Calculated properties

| formula | theory | remark | bulk static ε_zz of the film material (z along the film normal) | bulk high-frequency dielectric constant of the film material along the film normal |
|---|---|---|---|---|
| film of BaZrO3(100) (Pm-3m) on VN(100) (Fm-3m) | r2SCAN+rVV10 | this method missed its lab check | 50.1 | 4.51 |